Computed values

r2SCAN+U run on RbFe(O2)(S2O6) [P2/m] finished: volume = 14.9 Å³/atom
r2SCAN+rVV10 run on CaAs [P-62m] finished: net moment = 0.00 μB/atom
r2SCAN+U run on NiAgKF5 [Pmmm, #47] finished: volume = 15.0 Å³/atom
r²SCAN run on BaNdO4B [Amm2, #38] (remark: without LO-TO splitting) finished: top optical phonon = 1365 cm-1